Computed values

Calculations on Ga2GeO5 (P-1) (temperature: 300) with r2SCAN meta-GGA yield a c-axis phonon thermal conductivity κph at room temperature (Boltzmann transport equation, r²SCAN meta-GGA) of 10.58 W/m-K. Calculations on K2PbBr4 (C2/m) with evGW0@r2SCAN yield a calculated electronic band gap of 4.8 eV. With r2SCAN meta-GGA, we obtain for natrochalcite-type RbCu2H3Se2O10 an E_form of -1.0 eV per atom. Experiment gives Bi2S3 (Pnma) a band gap of 1.3 eV (orthorhombic). Calculations on stibnite-type bismuth sulfide (on the r2SCAN+rVV10 structure) with G0W0 and the Wannier-Mott model, for the lowest exciton, which may be dark or indirect (remark: with the binding by the Wannier–Mott model) yield a calculated Eg,opt of 1.95 eV. Calculations on Ca8In2Si (Immm) with r2SCAN meta-GGA yield an EFG Vzz (In) of -8.01 ×10²¹ V/m², a magnitude of CQ(In) of 149 MHz and a highest NQR transition frequency for In of 24.9 MHz. With r2SCAN meta-GGA, we obtain for Mg2BiSbN4 (Pmn21) a conduction-band effective mass of 0.59 m0. With HSEsol+SOC, we obtain for a (110)-oriented surface of Nb5In (P4/mmm) (9.6 Å film) a calculated electronic band gap of 0.0 eV. With r2SCAN meta-GGA, we obtain for a dilute Cr solute in Sc5Ge3 (P63/mcm) (remark: it replaces Sc) a ΔH_sol at saturation of 0.70 eV, a ΔV of -6.9 Å³ per solute atom and a solute magnetic moment of 3.5 μ_B. Calculations on Pa-3 copper disulfide (110) on a P63/mmc BaAgP (11-20) substrate with r2SCAN+rVV10 yield a shortest nearest-neighbor distance across the interface of 2.07 angstrom and an interface dipole Δ of 1.80 eV. Calculations on La2InO2 (I4/mmm) with r2SCAN meta-GGA yield a weighted surface energy of the Wulff shape of 0.70 J m⁻², a Wulff shape flatness of 1.22, a Wulff shape elongation of 1 and a ΔEf (5 nm particle) of -2.520 eV per atom. Calculations on Ba2AuIn5 (Cmcm) with r2SCAN meta-GGA yield a mean atoms-in-molecules (AIM) basin volume for Ba of 29.0 Å³, a mean atoms-in-molecules (AIM) basin volume for Au of 36.3 Å³ and a mean atoms-in-molecules (AIM) basin volume for In of 29.3 Å³. With r2SCAN meta-GGA, we obtain for Ti6GaSi (P-6m2) an a-axis lattice constant of 5.655 angstrom, a c-axis lattice parameter of 4.562 angstrom, a crystallographic density Dx of 5.060 g cm⁻³ and a mean NN distance of 2.756 angstrom.